Calculated properties

We ran r²SCAN on GaAu (I4/mcm) and found that its V$_{zz}$(Ga) is -5.55 ×10²¹ V/m², its Ga quadrupolar asymmetry parameter η$_Q$ is 0.99, its magnitude of the Ga quadrupole coupling constant is 22.9 MHz and its highest Ga NQR frequency is 13.2 MHz.
We ran r2SCAN shifted to the HSE06 gap on BaGeF$_6$ (R-3) and found that its ordinary refractive index at 589 nm is 1.49 and its n (E ∥ c, λ = 589 nm) is 1.51.
When Li5NpO6 (C2/m) is calculated with r²SCAN, the E above hull is 0.0 meV atom⁻¹, the cohesive energy per atom is 4.90 eV/atom, the mass density is 5.38 g/cm3 and the formation energy per atom including spin-orbit coupling is -2.494 eV/atom.
We ran r2SCAN+U on PdNi$_3$O$_6$ (R3) and found that its elastic constant C$_{11}$ is 342 GPa, its elastic constant C$_{12}$ is 149 GPa, its elastic constant C$_{13}$ is 145 GPa, its elastic constant C$_{33}$ is 288 GPa, its elastic constant C$_{44}$ is 101 GPa and its elastic constant C$_{14}$ is -2.0 GPa.